Formula & Space group & Method & Remark & Magnetic moment [μB/formula unit] \\
\hline
Fe3PtNi2 & Cmmm & SCAN & another spin order may be lower & 10.35 \\
YFeCuNi3 & #187 & DFT-LDA & another spin order may be lower & 3.14 \\
CaPtGe & #198 & r2SCAN meta-GGA & - & 0.00 \\
Be3CoS4 & P-43m & r2SCAN meta-GGA & - & 0.00 \\
TaRhCoZn & #216 & TM & other calculations of this phase find no net moment & 1.00 \\
trihafnium tetranitride & #65 & GGA-PBE & - & 0.00 \\
K4BeP2 & #166 & r2SCAN meta-GGA & - & 0.00 \\
V2RhPd & #123 & r2SCAN meta-GGA & - & 0.00 \\
Ho5Pt4 & #62 & r2SCAN meta-GGA & 4f moments left out & 0.00 \\
ScS2 & #2 & r2SCAN meta-GGA & - & 0.00 \\
MgFe8Ga2TiO16 & #122 & r2SCAN+U & - & 0.00 \\
Zr2GeN4 & P21/m & r2SCAN meta-GGA & - & 0.00 \\